{"formula": "potassium hexachloromolybdate(IV) (K2MoCl6)", "sg": "Fm-3m", "xc": "PET-OMat-S (machine-learned potential)", "conventional cell volume (36 atoms) [Å³]": 1016}